trigonal BaH2CdO2Cl2 (No. 156) by G0W0+BSE => binding energy of the lowest direct exciton 1.010 eV, energy of the lowest bright exciton 4.655 eV, refractive index at 589 nm with excitons 1.813